With r2SCAN meta-GGA, we obtain for Ti2TaC3 [Immm] a unit-cell volume (Z = 2) of 125.8 Å³ and a volume per atom of 10.48 Å³.
Calculations on tetragonal MnFePt2Ni4 [P-4m2, #115] with PET-OMat-S (machine-learned potential) yield a unit-cell volume (16 atoms) of 198.9 Å³.
Calculations on rhombohedral Cs2TeCl3I3 [R3m, #160] with PET-OMat-S (machine-learned potential) yield a unit-cell volume (hexagonal axes) of 1192 Å³ and a number of atoms in the cell of 27.
Calculations on L12 LuPt3 with optB86b-vdW yield a unit-cell volume of 66.64 Å³ and a number of formula units Z of 1.
With DFT (PBE), we obtain for trigonal AuCrSe2 [P-3m1, #164] a unit-cell volume (Z = 1) of 79.83 Å³.
Calculations on CaIrO3 [Cmcm] with PBE+D3 yield a unit-cell volume of 226.6 Å³, a number of formula units Z of 4 and a volume per atom of 11.33 Å³.
Calculations on Gd3GaO [Pm-3m] with DFT (PBEsol) yield a unit-cell volume of 103.8 Å³, a number of atoms in the cell of 5 and a volume per atom of 20.76 Å³.
Calculations on cubic CdPtSn [F-43m, #216] with MACE-MPA-0 (machine-learned potential) yield a unit-cell volume (12 atoms) of 269.5 Å³ and a volume per atom of 22.46 Å³.
Calculations on paraelectric SbSI with B3LYP (remark: it relaxed far from the starting structure) yield a unit-cell volume of 503.4 Å³ and a number of atoms in the cell of 12.
With DFT (PBE), we obtain for zincblende CdS a unit-cell volume (8 atoms) of 208.8 Å³ and a volume per atom of 26.09 Å³.
Calculations on orthorhombic SnGe2SiO8 [Cmmm, #65] with MACE-MPA-0+D3(BJ) (machine-learned potential) yield a unit-cell volume of 234.7 Å³ and a number of atoms in the cell of 24.
With r2SCAN meta-GGA, we obtain for ZnAl3SiN5 [P1] a unit-cell volume of 207.4 Å³ and a number of formula units Z of 2.